PBE predicts that BaGaGeH (space group P3m1) has a unit cell volume (4 atoms) of 86.76 Å³.